First-principles data

Formula & Space group & Functional & VB1–VB2 splitting in the spin channel of the VBM [eV] \\
\hline
K2VCl4F2 & C2/m & r2SCAN+U+rVV10 & 0.05 \\